Calculated properties

With r2SCAN+rVV10, we obtain for monoclinic C$_{16}$H$_{16}$N$_2$O$_5$S (space group P2$_1$, #4) a mean Bader atomic volume of carbon of 9.9 Å3, a mean Bader atomic volume of hydrogen of 6.0 Å3, a mean Bader atomic volume of oxygen of 16.4 Å3, a mean Bader atomic volume of nitrogen of 12.8 Å3 and a mean Bader atomic volume of sulfur of 6.1 Å3.
Calculations on tetragonal SrNiIrSi$_2$ (space group I$\bar{4}$m2, #119) with r2SCAN yield a mean Bader atomic volume of strontium of 16.9 Å3, a mean Bader atomic volume of nickel of 14.0 Å3, a mean Bader atomic volume of iridium of 24.4 Å3 and a mean Bader atomic volume of silicon of 15.7 Å3.
With r2SCAN, we obtain for monoclinic Ta$_5$Nb$_4$Rh$_2$ (space group C2/m, #12) a mean Bader atomic volume of tantalum of 17.1 Å3, a mean Bader atomic volume of niobium of 16.1 Å3 and a mean Bader atomic volume of rhodium of 19.7 Å3.
Calculations on rhombohedral Ti$_5$Al$_2$C$_2$N (space group R$\bar{3}$m, #166) with r2SCAN yield a mean Bader atomic volume of titanium of 9.6 Å3, a mean Bader atomic volume of aluminum of 21.9 Å3, a mean Bader atomic volume of carbon of 12.6 Å3 and a mean Bader atomic volume of nitrogen of 11.5 Å3.
With r2SCAN, we obtain for orthorhombic NiPd$_6$Ga$_2$ (space group Fmmm, #69) a mean Bader atomic volume of nickel of 10.8 Å3, a mean Bader atomic volume of palladium of 15.9 Å3 and a mean Bader atomic volume of gallium of 10.9 Å3.
With r2SCAN, we obtain for orthorhombic Co$_5$Ni$_7$ (space group Cmmm, #65) a mean Bader atomic volume of cobalt of 10.4 Å3 and a mean Bader atomic volume of nickel of 10.7 Å3.
Calculations on Ni6InAl (space group P4/mmm) with r2SCAN yield a mean Bader atomic volume of nickel of 12.6 Å3, a mean Bader atomic volume of indium of 13.9 Å3 and a mean Bader atomic volume of aluminum of 5.1 Å3.
With r2SCAN, we obtain for huntite-type LuAl$_3$(BO$_3$)$_4$ a mean Bader atomic volume of lutetium of 12.1 Å3, a mean Bader atomic volume of aluminum of 3.2 Å3, a mean Bader atomic volume of boron of 1.4 Å3 and a mean Bader atomic volume of oxygen of 12.6 Å3.
With r2SCAN, we obtain for tetragonal CaCuN (space group P4/mmm, #123) a mean Bader atomic volume of calcium of 12.9 Å3, a mean Bader atomic volume of copper of 18.4 Å3 and a mean Bader atomic volume of nitrogen of 14.5 Å3.
With r2SCAN+rVV10, we obtain for hexagonal LaAuSb (space group P6$_3$/mmc, #194) a mean Bader atomic volume of lanthanum of 22.7 Å3, a mean Bader atomic volume of gold of 25.7 Å3 and a mean Bader atomic volume of antimony of 31.5 Å3.
With r2SCAN, we obtain for orthorhombic CoNiP (space group Pnma, #62) a mean Bader atomic volume of cobalt of 9.8 Å3, a mean Bader atomic volume of nickel of 9.5 Å3 and a mean Bader atomic volume of phosphorus of 12.4 Å3.
With r2SCAN+rVV10, we obtain for orthorhombic La$_4$AsS$_2$ (space group Cmcm, #63) a mean Bader atomic volume of lanthanum of 26.3 Å3, a mean Bader atomic volume of arsenic of 36.0 Å3 and a mean Bader atomic volume of sulfur of 27.5 Å3.